| Crystal | Space group | System | Method | Remark | Result |
|---|---|---|---|---|---|
| Mn2PdAl3 | P4/mmm | spins alternating (110) planes | MS-PBEl | - | density of states within about 0.4 eV of the Fermi level 0.564 states/eV per atom; largest spin moment on one atom 2.662 μB |
| AuCuS | Cmcm | - | r2SCAN | - | density of states within about 0.4 eV of the Fermi level 0.056 states/eV per atom |
| Hf3C2Sb | P63/mmc | +1.5% biaxial strain in the (0001) plane | WC | - | density of states within about 0.4 eV of the Fermi level 0.365 states/eV per atom |
| Sr3Ca4 | I4/mmm | neutral Ca vacancy defect (next to 8 Ca and 6 Sr), 35-atom cell | PBEsol | - | density of states within about 0.4 eV of the Fermi level 1.384 states/eV per atom |
| Co2Ga3 | P-3m1 | - | WC | - | density of states within about 0.4 eV of the Fermi level 0.775 states/eV per atom |
| B2 YCu | - | - | LDA | - | density of states within about 0.4 eV of the Fermi level 0.701 states/eV per atom |
| HfFe4Zn | F-43m | - | PBEsol | - | density of states within about 0.4 eV of the Fermi level 0.837 states/eV per atom; spin polarisation near the Fermi level -5.12 %; largest spin moment on one atom 1.552 μB |
| SnSi3 | Pm | - | r2SCAN | - | density of states within about 0.4 eV of the Fermi level 0.103 states/eV per atom |
| La2AgAuIn6 | P4mm | 1 + 1 superlattice | r²SCAN+rVV10 | doubtful: differences from other cells or methods may come from unequal k-meshes, smearings or other settings | density of states within about 0.4 eV of the Fermi level 0.327 states/eV per atom |
| Ta2V3Sn | P63/mmc | - | MS-PBEl | - | density of states within about 0.4 eV of the Fermi level 1.112 states/eV per atom |
| TaTiVHfS8 | P2/m | - | SOGGA11 | - | density of states within about 0.4 eV of the Fermi level 0.398 states/eV per atom; spin polarisation near the Fermi level 35.38 %; largest spin moment on one atom 1.311 μB |
| Ba2AgAl2O6 | C2/m | - | r2SCAN | - | density of states within about 0.4 eV of the Fermi level 0.188 states/eV per atom |